Computed values

rhombohedral KErTe2(0001)/orthorhombic OsP2(010) junction; r²SCAN+rVV10; work of separation per unit area: 0.36 J m-2; shortest distance across the interface: 3.22 angstrom; interface dipole Δ: -2.82 eV
orthorhombic MnB4 [#58]; r2SCAN; magnetization M: 0.00 μB per atom
orthorhombic Ba3Y2NpO9 [#71]; r²SCAN+U; magnetization M: 0.00 μB per atom
triclinic ordered CuIn0.5Al0.5SeS [#1]; r2SCAN; largest linear electro-optic coefficient: 4.01 pm/V; (n³r)_max: 87.3 pm/V; highest n³r normalized by the relative permittivity in the field direction: 8.47 pm/V
hexagonal SnFe3Ge2 [#191], -1.5% [11-20] uniaxial strain; HISS; computed E_gap: 0.00 eV
triclinic Ba2YAlSe5 [#2], antisite barium on the yttrium sublattice, optimal growth conditions for forming the defect; r²SCAN+rVV10 with HSE06 band edges; formation energy E_f of the defect with charge +1 for a Fermi level at the top of the valence band: 0.91 eV; formation energy E_f of the defect with charge 0 for a Fermi level at the top of the valence band: 1.29 eV; formation energy E_f of the defect with charge -1 for a Fermi level at the top of the valence band: 1.96 eV
monoclinic Ga2Ti2O7 [#10]; r2SCAN; driving force (−ΔE) for reaction with solid copper: 0.00 eV per Cu atom; weight gain in the first step of copper uptake: 0.0 %
orthorhombic CsCeScS5 [#63]; r²SCAN+rVV10; hull distance: 0.0 meV/atom; E_coh per atom: 4.93 eV per atom; D_calc: 3.85 g/cm3
Hf3TiGa4Sb4 [I4mm]; r²SCAN+SOC; formation energy from the elements: -0.36 eV per atom
monoclinic Li3Mg2PuO6 [#12]; r2SCAN; magnetization M: 0.00 μB per atom
Pm2UO6 [Immm]; r2SCAN; electron effective mass along the a axis: 1.4 m_e; conduction-band effective mass along b: 34 m_e
Ru(0001) on Nb2O5(111) (B-type pentoxide structure); r²SCAN+rVV10 with HSE06 band edges; Schottky barrier Φ_n: 0.56 eV